At the r2SCAN level, amorphous W40Mo31Al29 (remark: a learned potential made the glass) shows a density of 11.624 g/cm³, a mean coordination of 12.507, a mean bond length of 2.838 Å and a formation energy of 0.178 eV/atom.
At the r2SCAN level, CoCu₃Al₂ (space group Cmmm) shows a density of 6.985 g/cm³, a mean distance to the nearest neighbour of 2.477 Å, a lattice constant a of 3.765 Å, a lattice constant b of 10.87 Å, a lattice constant c of 3.526 Å and a mean distance from the Co site to its 12 nearest neighbours of 2.542 Å.